Computed values

formula & symmetry & system & theory & remark & mean Fermi speed [10⁵ m/s] \\
\hline
Pt$_3$V & Pm$\bar{3}$m & +1% (001) biaxial strain & r2SCAN-L & doubtful & 2.496 \\
HfN & P6$_3$/mmc & input structure in space group P63/mmc & SOGGA11 & doubtful & 5.057 \\